Calculated properties

We ran LDA on Pd2P in Fm-3m and found that its cell volume V is 176.1 Å³ and its number of atoms in the cell is 12.
When orthorhombic Ba2 Ga1 Te5 Y1 in Cmc21 is calculated with CHGNet 0.3.0+D3(BJ) (machine-learned potential), the cell volume V is 1224 Å³ and the number of atoms in the cell is 36.